First-principles data

- InGa3AsP3 [R3m]: r2SCAN+SOC unit cell volume (hexagonal axes) 533.0 Å³, number of formula units Z 3
- Zr2NiPd [Pmc21, no. 26]: HSE06 hybrid DFT cell volume (Z = 2) 142.3 Å³
- MoWO6 [Pma2]: r2SCAN meta-GGA conventional cell volume 225.0 Å³, number of atoms in the cell 16, volume per atom 14.06 Å³
- Y6Sc2Ag [P42/mnm, no. 136]: r2SCAN meta-GGA cell volume (18 atoms) 532.4 Å³
- As3S3O2 [I4/mmm]: rev-vdW-DF2 unit cell volume (Z = 4) 519.8 Å³
- ThRh3 [Pm-3m]: DFT (PBE) conventional cell volume (4 atoms) 70.40 Å³
- Pd4AuCuSn4 [Pm]: DFT (PBEsol) volume of the conventional unit cell 185.8 Å³, number of formula units Z 1
- HgZn2Se3 [Imm2, no. 44]: r2SCAN+rVV10 conventional cell volume (Z = 2) 292.4 Å³, volume per atom 24.37 Å³
- Fe2P-type Pd2Ge: rSCAN unit-cell volume (9 atoms) 135.3 Å³
- Rb2ZnSiTe4 [I-42m, no. 121]: r2SCAN+rVV10 cell volume 529.8 Å³, number of formula units Z 2, volume per atom 33.11 Å³
- TaNiCuAl [F-43m, no. 216]: mBEEF unit cell volume 211.0 Å³, number of formula units Z 4
- GdS2 [P21/c, no. 14]: DFT (PBE) volume of the conventional unit cell 249.4 Å³, number of atoms in the cell 12
- C14H11NO4 [C2/c]: r2SCAN+rVV10 unit cell volume 1120 Å³, number of atoms in the cell 120
- K2MgRuH6 [Fm-3m]: rev-vdW-DF2 unit-cell volume 453.2 Å³, number of formula units Z 4
- NaCuGa2Se4 [I-4, no. 82]: r2SCAN meta-GGA unit cell volume 387.0 Å³, number of atoms in the cell 16
- CO2 [C2221, no. 20]: DFT (PBEsol) conventional cell volume (Z = 8) 189.8 Å³, volume per atom 7.909 Å³
- Bi2RuTiO6 [C2/m]: MACE-MPA-0 (machine-learned potential) unit cell volume 259.5 Å³, number of atoms in the cell 20, volume per atom 12.97 Å³
- TaVSi [Imma, no. 74]: LAK unit cell volume 176.6 Å³, number of formula units Z 4
- AgScZr2 [P4mm, no. 99]: r2SCAN meta-GGA unit cell volume (4 atoms) 86.92 Å³
- USn [P4/mmm, no. 123]: PET-OMat-S (machine-learned potential) (remark: doubtful: it relaxed to a cell whose proportions differ from the given one's by over 8%) unit cell volume 49.92 Å³, number of formula units Z 1, volume per atom 24.96 Å³
- SrIrIn2 [Cmcm, no. 63]: r2SCAN meta-GGA conventional cell volume 388.3 Å³, number of formula units Z 4
- CaNd3O4Se2Br [Amm2]: r2SCAN+rVV10 cell volume V (22 atoms) 447.0 Å³
- Fe2(NH3)10OCl4·8NH3 [P-1, no. 2]: r2SCAN+U+rVV10 unit cell volume 706.3 Å³, number of atoms in the cell 79
- Ta5HfN6 [P-62m, no. 189]: SevenNet-l3i5 (machine-learned potential) volume of the unit cell 141.7 Å³, number of formula units Z 1, volume per atom 11.81 Å³